HSE run on SrAg2O2 (I41/amd) finished: calculated minimum direct band gap = 2.66 eV, calculated band-gap energy (incl. SOC) = 2.64 eV
GGA-PBEsol run on In2Ga3P4Sb (R3m) finished: volume per atom = 23.9 Å³ per atom